Compound, Space group, Method, Result
Mn4Fe8CoNi, C2, MEAM (force field), unit cell volume (Z = 2) 331.2 Å³
MgCdSe2, P-4m2, AM05, unit cell volume 109.9 Å³; number of formula units Z 1
Sc6Cu5Zn, Cmmm, r2SCAN, unit cell volume 412.9 Å³; number of formula units Z 2; volume per atom 17.20 Å³
MgZnTe2, P-4m2, PBE, unit cell volume 128.0 Å³; number of formula units Z 1
Hf2TiTe3H6, Cm, r2SCAN, unit cell volume (Z = 2) 320.6 Å³
CuAg3Zn2Sn2S8, P1, r2SCAN+SOC, unit cell volume (Z = 1) 355.9 Å³
CdIn4As4S, R3m, LDA, unit cell volume (hexagonal axes) 811.5 Å³; number of atoms in the cell 30
Li3In, Fm-3m, r2SCAN, unit cell volume (16 atoms) 294.1 Å³; volume per atom 18.38 Å³
Ga4PAs2Sb, I-4, HSE06, unit cell volume 377.2 Å³; number of formula units Z 2
TiPtS4, I41md, PBEsol, unit cell volume 446.2 Å³; number of atoms in the cell 24
ScRu2B3, Cmcm, r2SCAN, unit cell volume 252.7 Å³; number of atoms in the cell 24; volume per atom 10.53 Å³
Cd3SeTe2, P-6m2, r2SCAN, unit cell volume (6 atoms) 161.2 Å³
Sr2EuAl, P4mm, HSE06, unit cell volume (4 atoms) 167.8 Å³; volume per atom 41.95 Å³
ZrCu2Cd, Fm-3m, PBEsol, unit cell volume 250.5 Å³; number of formula units Z 4
Ag2In3, P-3m1, MACE-MPA-0 (machine-learned potential), unit cell volume 118.8 Å³; number of atoms in the cell 5
Er2Mo4Mn3B6, R-3m, r2SCAN, unit cell volume (hexagonal axes) 571.0 Å³; number of formula units Z 3
CsRbBeBr4, P21/m, r2SCAN+rVV10, unit cell volume (14 atoms) 462.3 Å³
Ti2MoAl3, Cmmm, r2SCAN+SOC, unit cell volume 187.2 Å³; number of atoms in the cell 12
La2AgN, Cmcm, r2SCANh, unit cell volume 365.1 Å³; number of formula units Z 4
CsCuTe, P-6m2, LDA, unit cell volume (Z = 1) 92.54 Å³
Sc3B2N3, Cmmm, r2SCAN, unit cell volume 163.2 Å³; number of formula units Z 2
In2Al3As4Bi, I-4m2, PBEsol, unit cell volume (Z = 2) 530.8 Å³
Zr2Hf3Ir, R-3m, r2SCAN, unit cell volume (hexagonal axes) 382.7 Å³; number of atoms in the cell 18; volume per atom 21.26 Å³
YTiSb, I4/mmm, r2SCAN, unit cell volume (12 atoms) 286.3 Å³; volume per atom 23.86 Å³